Calculated properties

compound & space group & functional & result \\
\hline
GeLiTl & P6$_{3}$mc, #186 & PBEsol & cell volume 129.3 Å³; number of atoms in the cell 6 \\
AlGa$_{6}$P$_{6}$Sb & R3m, #160 & PBEsol & unit cell volume (hexagonal axes, 42 atoms) 892.3 Å³ \\
CdMg$_{4}$SeTe$_{4}$ & R$\bar{3}$m, #166 & PBEsol & volume of the conventional unit cell (hexagonal axes) 748.6 Å³; number of formula units Z 3 \\
GeS & F$\bar{4}$3m, #216 & PET-MAD-S 1.6 (machine-learned potential) & volume of the unit cell (Z = 4) 223.8 Å³ \\